## NaCl-type BaO, -2.4% (001) biaxial strain
DSH results
calculated VBM–CBM gap: 4.50 eV
experiment: unstrained BaO (cubic, Fm-3m): band gap 3.8 eV (300 K)

## LaPdO₃ (R3̄c, #167)
DFT-HSE06 results
calculated VBM–CBM gap: 0.00 eV

## ordered ZnSe₀.₇₅S₀.₂₅ (P4̄3m, #215)
r²SCAN+rVV10 results
calculated VBM–CBM gap: 2.02 eV

## Ir₄Cd₄AlB (C2/m, #12)
DFT-HSE06 results
calculated VBM–CBM gap: 0.00 eV